With PBEsol+DMFT at 600 K with a fixed double counting, we obtain for cubic AlFe₁₀B₃ (Fm3̄m) a magnetic ions' share of the states at the poorer edge of the gap by DMFT, taken as 0 if there is no gap or a wide band sets it of 0.00 % and an electronic heat capacity coefficient by DMFT of 293 mJ/(mol K²).
With r2SCAN, harmonic, at constant volume, we obtain for orthorhombic Pt₈Nd₂Si (Amm2) a harmonic heat capacity at 298 K by r2SCAN of 262 J/(mol K).
Calculations on Sr2Pt6GeP (Pmmn) with r²SCAN yield an energy above hull of 36 meV/atom, a cohesive energy of 5.34 eV/atom, a states at Fermi level of 0.43 per eV per atom, an unenhanced Sommerfeld coefficient of 10.1 mJ/(mol K²), a density of 12.2 g/cm³ and a formation energy with spin-orbit coupling of -0.798 eV/atom.
With r2SCAN+rVV10, we obtain for rhombohedral InHgPSe (R3m) an isochoric heat capacity (50 K) of 41.6 J/(mol K), an isochoric heat capacity (100 K) of 66.8 J/(mol K), an isochoric heat capacity (200 K) of 87.2 J/(mol K), an isochoric heat capacity (298 K) of 93.6 J/(mol K), an isochoric heat capacity (600 K) of 98.0 J/(mol K) and an isochoric heat capacity (1000 K) of 99.2 J/(mol K).
Calculations on monoclinic Ag₃Na₄Br₈ (C2/m) with r2SCAN+rVV10 yield an energy above hull of 31 meV/atom, a cohesive energy of 2.84 eV/atom, a states at Fermi level of 0.43 per eV per atom, an unenhanced Sommerfeld coefficient of 15.2 mJ/(mol K²) and a density of 4.66 g/cm³.
With r²SCAN, we obtain for tetragonal Pd₄SO₃ (I4̄2m) a mean linear thermal expansion coefficient at 300 K of 5.332 10⁻⁶/K, a mean Grüneisen parameter at 300 K of 0.962, a heat capacity at constant pressure at 300 K of 163.28 J/(mol K) and an entropy at 298.15 K of 181.12 J/(mol K).
With PBEsol+DMFT, we obtain for rhombohedral Ni₂CoPtSi₈ (R3̄m) (at 6 GPa) an electronic heat capacity coefficient γ of 4.81 mJ/(mol K²).
With r²SCAN, we obtain for tetragonal potassium tetrafluoroargentate(III) (KAgF4) (I4/mcm) a vibrational entropy (50 K) of 28.8 J/(mol K), a vibrational entropy (100 K) of 70.2 J/(mol K), a vibrational entropy (200 K) of 137.4 J/(mol K), a vibrational entropy (298 K) of 186.0 J/(mol K), a vibrational entropy (600 K) of 282.6 J/(mol K) and a vibrational entropy (1000 K) of 357.0 J/(mol K).